Calculated properties

formula, space group, case, theory, remark, result, measured
KNaO, No. 15, -, DFT (PBE), -, calculated direct band gap 1.47 eV, -
tetrarooseveltite (bismuth orthoarsenate), -, -, hybrid DFT (HSE06), -, calculated E_g 4.29 eV, -
L12 Ni3Ge, -, P = 8 GPa, DFT (PBEsol), doubtful, resistivity ρ at 300 K 32.7 μΩ·cm, -
TiWN2, P-6m2, -, DFT-LDA, -, formation energy per atom -1.70 eV/atom, -
Zn3H2Cl4, No. 21, -, DFT (r2SCAN), -, magnetic moment 0.00 μB/atom, -
Li2SrGe, No. 59, -, DFT (PBE), -, mass per unit volume 3.11 g/cm^3; E_hull (compound itself excluded from the hull) -29 meV atom⁻¹; cohesive energy 2.57 eV/atom; total density of states (TDOS) at E_F 0.12 per eV per atom, -
WC-type molybdenum monophosphide, -, "+4.5% biaxial strain parallel to (10-10), zero out-of-plane strain", PET-OMat-S (machine-learned potential), -, frequency of the lowest Γ-point optical mode (negative values denote imaginary frequencies) 276.9 cm-1, -
Ca2Ga2O2Se3, No. 164, -, r²SCAN+rVV10, -, separation ΔE between the top valence band and the next lower band at the hole band edge 0.00 eV; smallest splitting between the lowest and next conduction bands near the conduction band minimum 0.45 eV; smallest energy separation to the next band among states near the valence band maximum 0.00 eV; average in-plane hole effective mass 0.81 m₀, -
ScMnC2, P63/mmc, no spin, DFT (r2SCAN), -, atomic volume 10.0 Å^3/atom, -
cubic barium difluoride, -, -1.2% uniaxial deformation along [001], B3LYP, -, calculated E_g 9.09 eV, "unstrained BaF2 (fluorite, Fm-3m): band gap 10.59 eV (low temperature)"
chalcopyrite TlAgSe2, -, -, hybrid DFT (HSE06), -, magnetic moment 0.00 μB/atom, -
TaWTi2, No. 216, in the TaWMo2 lattice, SevenNet-l3i5 (machine-learned potential), -, frequency of the lowest Γ-point optical mode (negative values denote imaginary frequencies) 90.26 cm-1, -